Within BEEF-vdW, Y3PtZn2 (P4/mmm) is found to have a volume of the conventional unit cell (Z = 1) of 135.1 Å³.
Os2GaP (P21) was studied in MACE-MPA-0 (machine-learned potential), where its volume of the conventional unit cell (Z = 2) equals 113.8 Å³ and its volume per atom equals 14.22 Å³.